| Compound | Symmetry | Method | Remark | c-axis μ_p at 300 K [cm²/Vs] | Longitudinal hole mobility μ_h (along the stress, T = 300 K) [cm²/Vs] |
|---|---|---|---|---|---|
| Al2PAs | P-4m2 | PBEsol on HSE06 bands with spin–orbit coupling | doubtful | 145.1 | 145.1 |